First-principles data

r²SCAN+rVV10 run on copper indium sulfide (103)/copper aluminum disulfide (103) interface finished: ideal work of adhesion = 1.94 J m-2, shortest interatomic distance across the interface = 2.25 Å, interface dipole potential step = -0.58 eV
GGA-PBEsol run on Zr₃Pt₂RuZn₃ (space group P-62m, No. 189) finished: elastic stiffness constant C33 = 158.4 GPa, elastic stiffness constant C44 = 66.20 GPa, polycrystalline Poisson's ratio ν (Hill average) = 0.359, isotropic aggregate VP = 4.605 km s⁻¹, polycrystalline transverse sound velocity = 2.159 km s⁻¹, Debye temperature from elastic wave velocities = 283.2 K
r²SCAN+U+rVV10 run on CaCu₂O₄ (space group I4₁/a, No. 88) finished: ρ = 5.08 g/cm3
r²SCAN run on YbCo₂Si₂ (space group I4/mmm, No. 139) finished: Yb atomic magnetic moment μ(Yb) = 0.34 μ_B [experiment: ordered moment = 1.4 μB (for Yb, Mössbauer)]
r²SCAN run on Pd₅GeBi (space group P4/mmm, No. 123) finished: EFG tensor eigenvalue Vzz for Ge = -0.27 ×10²¹ V/m², electric field gradient asymmetry η at the germanium nucleus = 0.00, magnitude of the Ge quadrupole coupling constant = 1.28 MHz, highest zero-field quadrupole resonance frequency of the Ge nuclei = 0.214 MHz, EFG tensor eigenvalue Vzz for Bi = 9.42 ×10²¹ V/m², electric field gradient asymmetry η at the bismuth nucleus = 0.00
r²SCAN run on Ga₈Al (space group P-1, No. 2) finished: real part of the dielectric function at 633 nm = -42, imaginary permittivity ε″ at 633 nm = 34
r²SCAN run on La₂MgAlO₆ (space group R-3, No. 148) finished: reflectivity (450 nm) = 7 %, reflectivity (550 nm) = 4 %, reflectivity (633 nm) = 5 %, reflectivity (650 nm) = 5 %
r²SCAN+rVV10 run on La₄CuAu₂Sb₈ (space group I-42m, No. 121) finished: magnitude of the Cu quadrupole coupling constant = 4.23 MHz, highest zero-field quadrupole resonance frequency of the Cu nuclei = 2.11 MHz
r²SCAN run on VCo₂Cu (space group Fm-3m, No. 225) finished: plasma energy = 3.41 eV, rms electron group velocity at EF = 2.92 ×10⁵ m/s, product of resistivity and mean free path = 14.1 ×10⁻¹⁶ Ω m²
r²SCAN+U+rVV10 run on Tl2AgVBr6 (space group P-1) finished: cell volume per atom = 28.9 A^3/atom
r²SCAN run on Pd₄Ag₄Au₅ (space group I4/m, No. 87) finished: real part of the dielectric function at 633 nm = -9.7, imaginary permittivity ε″ at 633 nm = 15
r²SCAN run on NaBa₃RuO₆ (space group R-3c, No. 167) finished: square root of the c-axis mean-square displacement (MSD) of O at 298 K = 0.086 Å, root mean square atomic displacement (O, ⊥ c, 298 K) = 0.090 Å
GGA-PBEsol run on CaPdGa₂Si (space group I4mm, No. 107) finished: K0 = 84 GPa
optB86b-vdW run on Zn₂SSe (space group P1, No. 1), substitutional Cd impurity at the Zn site (site 3 of 8), 1 of 16 replaced finished: calculated largest spacing between adjacent energy levels near the Fermi level = 1.478 eV, calculated energy gap between occupied and unoccupied states = 1.478 eV
r²SCAN+rVV10 run on MgHg₂Se₂S (space group Cmc2₁, No. 36) finished: modulus of elasticity in shear = 14 GPa, elastic modulus (E) = 39 GPa
r²SCAN run on TmCr₄Al₈ (space group I4/mmm, No. 139), (110) slab, outermost layer 2 Al, subsurface 2 Al and TmCr₂ finished: vacuum work function = 4.58 eV
r²SCAN run on Mg₃TeO₆ (space group R3, No. 146) finished: Froehlich coupling parameter of the electron polaron = 1.79, polaron binding energy for electrons = 148 meV, effective mass of the electron polaron = 0.66 m₀, average ħω_LO = 80 meV
r²SCAN run on ScMoNi6 (space group Pmm2) finished: interband ε2 at 0.5 eV = 75, interband ε2 at 0.75 eV = 63, interband ε2 at 1 eV = 50, interband ε2 at 1.25 eV = 45, interband ε2 at 1.5 eV = 40, interband ε2 at 2 eV = 31
r²SCAN run on Cs₂PtC₂ (space group P-3m1, No. 164), T = 300 K finished: κL ∥ a (within one 100 nm grain) = 0.94 W m-1 K-1, phonon thermal conductivity in the b direction inside one 100 nm grain = 0.94 W m-1 K-1, lattice thermal conductivity along the c axis within a single 100 nm grain = 13 W m-1 K-1
r²SCAN+U run on V3OF5 (space group C2/m) finished: modulus of elasticity in shear = 42.4 GPa, elastic modulus (E) = 115 GPa, Poisson ratio (ν) = 0.35, ρ = 4.10 g/cm3, bulk modulus (K) = 126 GPa, universal anisotropy = 3.2
HSE06 + SOC run on CaMg₅Se₆ (space group C2/m, No. 12), free carriers (electrons) finished: Seebeck coefficient at 900 K and a carrier concentration of 1e+18 cm⁻³ = -593 uV/K, Seebeck coefficient at 900 K and a carrier concentration of 1e+19 cm⁻³ = -396 uV/K, Seebeck coefficient at 900 K and a carrier concentration of 1e+20 cm⁻³ = -210 uV/K, Seebeck coefficient at 900 K and a carrier concentration of 1e+21 cm⁻³ = -73 uV/K
r²SCAN+rVV10 run on K₂MnNp₂Se₆ (space group C2/m, No. 12) finished: spacing between the uppermost valence band and the next one of like spin = 0.01 eV
r²SCAN+rVV10 run on Ba₂ZnP₂ (space group Ibam, No. 72) finished: electron effective mass m* = 0.49 m₀
r²SCAN+rVV10 run on ScNb₄Te₈ (space group P6₃/mmc, No. 194) finished: number of electrons in occupied 5p states per Te atom = 4.2, Te 5p-band center vs. EF (occupied states) = -3.21 eV
r²SCAN run on Zr₂MnCoIr₂Al₂ (space group P-4m2, No. 115) finished: Zr atomic magnetic moment μ(Zr) = -0.05 μ_B, Mn atomic magnetic moment μ(Mn) = 3.77 μ_B, Co atomic magnetic moment μ(Co) = -1.68 μ_B
LDA run on Ge₃Pb₂C₃ (space group Fmm2, No. 42) finished: lowest optical-branch frequency at the BZ center (negative for an imaginary mode) = 88.01 1/cm
r²SCAN run on Sc₅RuAg₄ (space group P4/mmm, No. 123) finished: Sc-3d N(EF) per eV per Sc atom = 0.75, Ru-4d N(EF) per eV per Ru atom = 0.25, Ag-4d N(EF) per eV per Ag atom = 0.062
r²SCAN run on AgAlSeS (space group Cc, No. 9) finished: formation energy relative to the convex hull = 4 meV per atom, cohesive energy (E_coh) = 3.81 eV/atom, ρ = 4.47 g/cm3
r²SCAN+rVV10 run on LaYMn2As2Te2 (space group Pmm2), (001) surface finished: γ_surf = 0.46 J m-2
r²SCAN+U run on Rb₃PbNp₂O₉ (space group P-3m1, No. 164) finished: formation energy relative to the convex hull = 43 meV per atom, ρ = 7.44 g/cm3
r²SCAN run on Ba2Pt2AgZn (space group P-4m2), (001) surface finished: γ_surf = 0.32 J m-2
HSE run on thortveitite-type Cd₂As₂O₇ finished: calculated minimum direct band gap = 4.20 eV, calculated Eg (with SOC) = 3.72 eV, ρ = 5.30 g/cm3, energy relative to the most stable decomposition products = -5 meV per atom